orthorhombic Fe2InPb (#44) by r²SCAN+rVV10 (remark: doubtful: it includes the strain energy of another functional's geometry) → ΔE_mix vs. P6/mmm FeIn and P6/mmm FePb -25.51 meV atom⁻¹
Co2AuSn4 (R-3m) by r²SCAN → reflectance (λ = 450 nm) 54 %, reflectance (λ = 550 nm) 53 %, reflectance (λ = 633 nm) 52 %, reflectance (λ = 650 nm) 52 %